DFT results

With HSE06 hybrid DFT, we obtain for the (001) surface of CaZnFe(AsO4)2(O2) (P-1) (ending in half a plane of CaO2 over As, from the bulk band edges) a surface ionization energy of 7.29 eV.

With HSE06 hybrid DFT, we obtain for C2H4LiN5O6 (C2/c, No. 15) a calculated band gap of 4.08 eV.

Calculations on C22H24O6S2 (P-1, No. 2) with r2SCAN+rVV10 yield a hole mass (at 12° from [110]) of 2.1 m_e, a hole mass (at 14° from c) of 7.1 m_e and a hole mass (at 16° from [1−10]) of 19 m_e.

With r2SCAN+rVV10, we obtain for C18H16N2O2 (Pnc2, No. 30) an electrons per atom (filled shells, N 2p) of 3.5 and a band centre from the valence band top (filled shells, N 2p) of -4.69 eV.